Computed values

With r2SCAN meta-GGA, we obtain for BaTa2O6 (barium metatantalate) (#162) (+1.5% biaxial strain in the (11-20) plane) a strain perpendicular to the (11-20) plane of -1.230 %. Calculations on MgHCl (#194) (+0.75% biaxial strain in the (11-20) plane) with r2SCAN meta-GGA yield a strain perpendicular to the (11-20) plane of -0.833 %. With GGA-PBEsol, we obtain for NaPuCO5 (P63/mmc) (+3.6% biaxial strain in the (11-20) plane) a strain perpendicular to the (11-20) plane of -1.480 %.